First-principles data

Formula & Space group & Method & Stiffness matrix element C44 [GPa] & Poisson's ratio (Hill) & Longitudinal wave velocity of the polycrystalline aggregate [km s⁻¹] & vt (polycrystal) [km s⁻¹] & Debye temperature from elastic wave velocities [K] \\
\hline
Ge₂CdS₂Te & No. 164 & MACE-MPA-0 (machine-learned potential) & 36.99 & 0.309 & 4.253 & 2.235 & 262.4 \\